Calculated properties

Compound  Symmetry  Functional  Magnetic moment per formula unit [μB]
HfMo2ReS8  P3m1  LDA  0.00
Pd₃MnO₆  Cmmm  r2SCAN+U  0.00